First-principles data

Formula	Space group	System	Method	Remark	Result
ordered inverse spinel magnesium orthotitanate	-	Ti-site vacancy (V_Ti)	r2SCAN with HSE06 band edges	further charges may be stable	emission width at 300 K (electron capture at charge -2) 0.56 eV
SbSeS	Cm, #8	-	rVV10	-	highest zone-centre vibration of the computed cell 338.8 cm⁻¹
P21/c TaON(100) on P41212 SiO2(001)	-	-	r2SCAN+rVV10 with HSE06 band edges	-	valence offset (film less substrate) 1.77 eV; conduction offset (film less substrate) -2.71 eV
indium(III) telluride	Imm2, #44	electrons	HSE06+SOC	-	highest power factor over relaxation time (300 K) 14 ×10¹⁰ W/(m K² s); highest power factor over relaxation time (600 K) 43 ×10¹⁰ W/(m K² s); highest power factor over relaxation time (900 K) 75 ×10¹⁰ W/(m K² s)
potassium oxide	Pnma, #62	-	GGA-PBEsol	-	magnetic moment 0.00 μB/atom
BCBF	Cm, #8	-	r²SCAN	-	energy above hull 7 meV/atom; cohesive energy 6.16 eV/atom; density 4.13 g/cm³
Ni(001) on MoO3(100) (molybdite structure)	-	-	r2SCAN+rVV10	-	spacing 1.46 Å
ZnGa11	P6/mmm, #191	-	r²SCAN	-	colour CIELAB (L*) 98; colour CIELAB (a*) 0.00; colour CIELAB (b*) 0.00; colour CIELAB (C*) 0.00
K2C2O4·H2O	C2/c, #15	-	r²SCAN	-	elastic constant (C11) 34.8 GPa; elastic constant (C12) 25.2 GPa; elastic constant (C13) 19.5 GPa; elastic constant (C22) 39.9 GPa; elastic constant (C23) 19.1 GPa; elastic constant (C33) 47.5 GPa
In2AlPSb2	I-4m2	Ge substituting for Al, 1 in 5	DFT-LDA	doubtful	substitution energy 1.05 eV
MoZn	P2_1/m, #11	-	r²SCAN	-	states at the Fermi level per eV per atom of its element (Mo 4d) 0.62; states at the Fermi level per eV per atom of its element (Zn 3d) 0.017
P-3m1 CaCd2Sb2(0001) on P4/nmm LaOF(101)	-	-	r2SCAN+rVV10 with HSE06 band edges	-	valence offset (film less substrate) 3.55 eV; conduction offset (film less substrate) -2.27 eV